First-principles data

Ca2MgNSb (P4/mmm); SCAN+rVV10; conventional cell volume 102.7 Å³; number of atoms in the cell 5
Ga$_{3}$In$_{5}$Te$_{8}$ (C2, monoclinic); AM05; conventional cell volume 984.3 Å³; number of formula units Z 2